First-principles data

Calculations on Sr2MnO3F in P4/nmm with MACE-MPA-0 (machine-learned potential) (remark: not the ground state) yield a wavenumber of the lowest-lying optical phonon at the Brillouin zone centre (negative if imaginary) of 50.31 cm^-1. Calculations on RuGe2 in C2/m (under 20 GPa pressure) with HSE03 yield a wavenumber of the lowest-lying optical phonon at the Brillouin zone centre (negative if imaginary) of 147.8 cm^-1. Calculations on ZrCdAl2 in P4/mmm with HSE06 yield a wavenumber of the lowest-lying optical phonon at the Brillouin zone centre (negative if imaginary) of 125.3 cm^-1. With r²SCAN, we obtain for CaZrIr2 in P4/mmm ((001)-plane biaxial strain: -1.5%) a wavenumber of the lowest-lying optical phonon at the Brillouin zone centre (negative if imaginary) of 88.19 cm^-1. Calculations on Ba4SiGeO8 in Pmn21 (at 16 GPa) with PET-OMat-S (machine-learned potential) yield a wavenumber of the lowest-lying optical phonon at the Brillouin zone centre (negative if imaginary) of 67.27 cm^-1. With MACE-MPA-0 (machine-learned potential), we obtain for Ni4CuAl5 in P4/mmm a wavenumber of the lowest-lying optical phonon at the Brillouin zone centre (negative if imaginary) of 88.92 cm^-1. Calculations on Ti3Ir2Si3 in P-62m with PBEsol yield a wavenumber of the lowest-lying optical phonon at the Brillouin zone centre (negative if imaginary) of 75.94 cm^-1, a basal-plane ρ_e-ph at 300 K of 42.58 μΩ·cm, an e-ph resistivity at 300 K (I ∥ c) of 144.4 μΩ·cm, an electron-phonon coupling parameter of 0.693 and an electronic mean free path ℓ at 300 K of 3.091 nm. With PET-OMat-S (machine-learned potential), we obtain for La2SbSe in P4/mmm a wavenumber of the lowest-lying optical phonon at the Brillouin zone centre (negative if imaginary) of 60.68 cm^-1.